Simulation summary

| Compound | Theory | Entropy S at T = 298.15 K [J/(mol K)] |
|---|---|---|
| 2H-CuInO2 | DFT (PBEsol) | 98.72 |